Calculated properties

Formula  Symmetry  Theory  Mean distance from the Nb site to its 8 nearest neighbours [Å]
PtNb$_{2}$Te$_{6}$  No. 12  r2SCAN+D3(BJ)  2.887